| compound | space group | functional | mean static permittivity | mean polar phonon [meV] | mean phonon [meV] |
|---|---|---|---|---|---|
| Ga2SbAs | I-42d | r2SCAN | 15.1 | 32 | 20 |